Simulation summary

When GeIn₂S₆Si (space group Cm) is calculated with MACE-MPA-0+D3(BJ) (machine-learned potential), the volume of the unit cell is 450.7 Å³ and the number of formula units Z is 2.